Na$_{4}$Ag$_{2}$Se$_{3}$ [No. 71], temperature: 300 / PET-MAD, anharmonic (SCPH), at 300 K, on a structure that the potential relaxed and DFT didn't / volume at 300 K from SCPH with a machine-learned potential 27.01 A^3/atom
TlInCl$_{2}$ [No. 225], temperature: 300 / PET-OMat, anharmonic (SCPH), at 300 K (on a structure that the potential relaxed and DFT didn't) / volume at 300 K from SCPH with a machine-learned potential 31.31 A^3/atom
HfZrF$_{8}$ [No. 111], temperature: 300 / PET-MAD, anharmonic (SCPH), at 300 K, on a structure that the potential relaxed and DFT didn't / volume at 300 K from SCPH with a machine-learned potential 11.03 A^3/atom
AgCaCl$_{3}$ [No. 63], temperature: 300 / PET-OMAD, anharmonic (SCPH), at 300 K (on a structure that the potential relaxed and DFT didn't) / volume at 300 K from SCPH with a machine-learned potential 23.75 A^3/atom
TlBiF$_{4}$ [No. 123], temperature: 300 / PET-OMAD, anharmonic (SCPH), at 300 K (on a structure that the potential relaxed and DFT didn't) / volume at 300 K from SCPH with a machine-learned potential 17.84 A^3/atom